DFT results

[GGA-PBEsol] CdIn3Sb4 (space group P-43m, No. 215): total spin moment per formula unit = 0.00 μB
[rSCAN] MnCo2Pb (space group Fm-3m, No. 225): total spin moment per formula unit = 5.44 μB
[HSE] double perovskite Lu2CoMnO6: total spin moment per formula unit = 6.0 μB
[r²SCAN-L] TiAu2Zn (space group P4/mmm, No. 123): total spin moment per formula unit = 1.08 μB
[r²SCAN] Co3FeS8 (space group R-3, No. 148): total spin moment per formula unit = 3.0 μB
[DFT-LDA] V2SSe2 (space group P-3m1, No. 164) (remark: another spin order may be lower): total spin moment per formula unit = 3.84 μB
[r²SCAN] Zn2Al (space group P-3m1, No. 164): total spin moment per formula unit = 0.00 μB
[OFR2] CoNiAl2 (space group P4/mmm, No. 123): total spin moment per formula unit = 0.91 μB